DFT results

Compound & Space group & Method & Result \\
\hline
AlSnGe2C3N & Pm, No. 6 & DFT-LDA & cell volume (Z = 1) 99.10 Å³ \\
Mg2HfTiO6 & R3, No. 146 & HISS & cell volume (hexagonal axes) 318.4 Å³; number of formula units Z 3 \\
PdZnIn & Cmcm, No. 63 & r2SCAN+rVV10 & cell volume 204.4 Å³; number of formula units Z 4 \\
Cd5MgSTe5 & Pmm2, No. 25 & DFT (PBEsol) & cell volume (Z = 1) 384.6 Å³; volume per atom 32.05 Å³ \\
Ti8C4N3 & C2/m, No. 12 & r2SCAN meta-GGA & cell volume 313.5 Å³; number of atoms in the cell 30 \\
SiAs2Se5 & C2, No. 5 & r2SCAN+rVV10 & cell volume 512.2 Å³; number of formula units Z 2 \\
Th2C2Se & C2/c, No. 15 & r2SCAN meta-GGA & cell volume (Z = 4) 402.6 Å³; volume per atom 20.13 Å³ \\
CaCu2Al & Pna2_1, No. 33 & DFT (PBEsol) & cell volume 276.0 Å³; number of formula units Z 4 \\
Ni8ZnSi2 & Immm, No. 71 & r2SCAN meta-GGA & cell volume 241.6 Å³; number of formula units Z 2 \\
BeF2 & P4_122, No. 91 & r2SCAN meta-GGA & cell volume (12 atoms) 152.6 Å³ \\
ordered Si1.5Ge1.5N4 & R-3m, No. 166 & DFT (PBEsol) & cell volume (hexagonal axes) 383.0 Å³; number of atoms in the cell 42; volume per atom 9.120 Å³ \\
Bi2SSe2 & C2/m & DFT-LDA & cell volume (10 atoms) 261.2 Å³; volume per atom 26.12 Å³ \\
Sc5FeAg4 & P4/mmm & MS1 & cell volume 190.0 Å³; number of formula units Z 1 \\
MgAl3 & P63/mmc & r2SCAN meta-GGA & cell volume (8 atoms) 137.8 Å³; volume per atom 17.22 Å³ \\
In7Te10 & R32 & DFT (PBEsol) & cell volume (hexagonal axes, Z = 6) 3612 Å³ \\
Co2PtNiSi4 & Pm, No. 6 & SevenNet-0 (machine-learned potential) & cell volume 101.7 Å³; number of formula units Z 1 \\